According to DFT (r2SCAN), a Ca3Tl(111) slab (Fm-3m) (outermost layer Ca, subsurface Ca and Tl and, on the other side, outermost layer Ca, subsurface Tl) has an averaged surface energy E_surf of 0.47 J/m² and an average of the principal surface stresses (mean of both faces, tension positive) of 1.9 N/m. At the DFT (r2SCAN) level, a Sr2Pt3ZnGe4(100) slab (P-4m2) (outermost layer SrPt2Ge2, subsurface SrPtZnGe2 and, on the other side, outermost layer SrPtZnGe2, subsurface SrPt2Ge2) shows an averaged surface energy E_surf of 0.95 J/m² and an average of the principal surface stresses (mean of both faces, tension positive) of 1.7 N/m. At the DFT (r2SCAN) level, a Zr4CoP(100) slab (P4/mcc) (outermost layer P, subsurface Zr and, on the other side, outermost layer Zr, subsurface Zr and Co) shows an averaged surface energy E_surf of 1.82 J/m² and an average of the principal surface stresses (mean of both faces, tension positive) of 0.8 N/m. At the DFT (r2SCAN) level, a Be2Si2As3P(110) slab (C2) (outermost layer a half-occupied layer of As, subsurface Be, As and Si and, on the other side, outermost layer a half-occupied layer of As, subsurface Be) shows an averaged surface energy E_surf of 1.20 J/m², a depth of empty surface states below the conduction band minimum of 0.72 eV and an average of the principal surface stresses (mean of both faces, tension positive) of 2.9 N/m. At the DFT (r2SCAN) level, the (110) surface of NdP5 (P21/m) (ending in half a plane of P over P and P and, on the other side, ending in half a plane of P over NdP) shows an averaged surface energy E_surf of 0.80 J/m² and an average of the principal surface stresses (mean of both faces, tension positive) of -0.1 N/m. According to r²SCAN+rVV10, a Rb4CdBr6(01-12) slab (R-3c) (outermost layer a half-occupied layer of Rb, subsurface Br) has an averaged surface energy E_surf of 0.30 J/m² and an average of the principal surface stresses (mean of both faces, tension positive) of 0.1 N/m. According to r²SCAN+rVV10, the (100) surface of NbS3-HP (P21/m) (ending in S over S, Nb, 2 S and S and, on the other side, ending in S over S, Nb, S, S, S, S and Nb) has an averaged surface energy E_surf of 0.46 J/m² and an average of the principal surface stresses (mean of both faces, tension positive) of 0.3 N/m. According to DFT (r2SCAN), a CeCr2Al20(111) slab (Fd-3m) (outermost layer Ce, subsurface 3 Al and, on the other side, outermost layer 3 Al, subsurface 3 Al and 6 Al) has an averaged surface energy E_surf of 1.08 J/m² and an average of the principal surface stresses (mean of both faces, tension positive) of 2.0 N/m. At the DFT (r2SCAN) level, a Sr6CaSn(BO3)6(10-11) slab (R-3) (outermost layer O, subsurface B and, on the other side, outermost layer Sr, subsurface 2 O) shows an averaged surface energy E_surf of 1.04 J/m², an occupied surface-state energy relative to the VBM of 0.66 eV, a depth of empty surface states below the conduction band minimum of 0.58 eV and an average of the principal surface stresses (mean of both faces, tension positive) of 0.0 N/m. According to r²SCAN+rVV10, the (001) surface of NbWS4 (Pm) (ending in 2 S over NbW) has an averaged surface energy E_surf of 0.21 J/m², a cleavage energy of 26.4 meV Å⁻² and an average of the principal surface stresses (mean of both faces, tension positive) of 0.0 N/m. At the DFT (r2SCAN) level, the (001) surface of SrPdAgGe2 (I-4m2) (ending in half a plane of Sr over Ge) shows an averaged surface energy E_surf of 1.08 J/m² and an average of the principal surface stresses (mean of both faces, tension positive) of 0.2 N/m. According to DFT (r2SCAN), a Ca2ZrSi4O12(001) slab (P21/m) (outermost layer 2 O, subsurface 2 Zr and, on the other side, outermost layer O, subsurface 2 O) has an averaged surface energy E_surf of 1.47 J/m², an occupied surface-state energy relative to the VBM of 0.70 eV, a depth of empty surface states below the conduction band minimum of 0.51 eV and an average of the principal surface stresses (mean of both faces, tension positive) of 0.7 N/m. According to DFT (r2SCAN), a Heusler alloy Ru2TiGe(111) slab (outermost layer Ru, subsurface Ti and, on the other side, outermost layer Ge, subsurface Ru) has an averaged surface energy E_surf of 3.01 J/m² and an average of the principal surface stresses (mean of both faces, tension positive) of 2.0 N/m. According to DFT (r2SCAN), the (111) surface of Fe3PtN (Pm-3m) (ending in N over Fe3Pt and, on the other side, ending in Fe3Pt over N) has an averaged surface energy E_surf of 2.00 J/m² and an average of the principal surface stresses (mean of both faces, tension positive) of 2.4 N/m. According to DFT (r2SCAN), a β-tungsten silicide(10-10) slab (outermost layer W, subsurface 2 Si and, on the other side, outermost layer 2 Si, subsurface Si) has an averaged surface energy E_surf of 2.40 J/m² and an average of the principal surface stresses (mean of both faces, tension positive) of 3.5 N/m. According to DFT (r2SCAN), a Ca2Zn3Ga4Ge(100) slab (P-4m2) (outermost layer CaZn2Ga2, subsurface CaZnGa2Ge and, on the other side, outermost layer CaZnGa2Ge, subsurface CaZn2Ga2) has an averaged surface energy E_surf of 0.86 J/m² and an average of the principal surface stresses (mean of both faces, tension positive) of 2.0 N/m. According to DFT (r2SCAN), a ThNi2B2C(001) slab (I4/mmm) (outermost layer B, subsurface 2 Ni and, on the other side, outermost layer ThC, subsurface B) has an averaged surface energy E_surf of 1.89 J/m² and an average of the principal surface stresses (mean of both faces, tension positive) of 1.4 N/m. At the DFT (r2SCAN) level, the (20-1) surface of Ti8S3 (C2/m) (ending in TiS over Ti and, on the other side, ending in S over TiS) shows an averaged surface energy E_surf of 1.60 J/m² and an average of the principal surface stresses (mean of both faces, tension positive) of 1.3 N/m. According to DFT (r2SCAN), a UCoGa(0001) slab (P-62m) (outermost layer U3Co, subsurface Co2Ga3 and, on the other side, outermost layer Co2Ga3, subsurface U3Co) has an averaged surface energy E_surf of 1.88 J/m² and an average of the principal surface stresses (mean of both faces, tension positive) of 2.1 N/m. At the DFT (r2SCAN) level, the (113) surface of TiGeSi (Fdd2) (ending in TiGeSi over TiGeSi) shows an averaged surface energy E_surf of 1.57 J/m² and an average of the principal surface stresses (mean of both faces, tension positive) of 0.9 N/m. According to r²SCAN+rVV10, an Ag2ZnGeTe4(112) slab (I-4) (outermost layer a half-occupied layer of Te, subsurface 2 Te and Ag2ZnGe and, on the other side, outermost layer a half-occupied layer of Te, subsurface Ag2ZnGe) has an averaged surface energy E_surf of 0.53 J/m² and an average of the principal surface stresses (mean of both faces, tension positive) of -0.1 N/m. According to DFT (r2SCAN), an Y2Ni12P7(10-10) slab (P-6) (outermost layer NiP, subsurface Ni and, on the other side, outermost layer Ni, subsurface P and Y) has an averaged surface energy E_surf of 1.36 J/m² and an average of the principal surface stresses (mean of both faces, tension positive) of 1.2 N/m. At the DFT (r2SCAN) level, the (100) surface of CaCo2Ga3 (Cmcm) (ending in Ga over Co and, on the other side, ending in CaGa over Ga) shows an averaged surface energy E_surf of 1.16 J/m² and an average of the principal surface stresses (mean of both faces, tension positive) of 0.6 N/m. At the DFT (r2SCAN) level, a CuAlGeS4(001) slab (I-4) (outermost layer a half-occupied layer of Ge, subsurface 2 S) shows an averaged surface energy E_surf of 0.69 J/m², an occupied surface-state energy relative to the VBM of 0.21 eV, a depth of empty surface states below the conduction band minimum of 0.42 eV and an average of the principal surface stresses (mean of both faces, tension positive) of 1.1 N/m.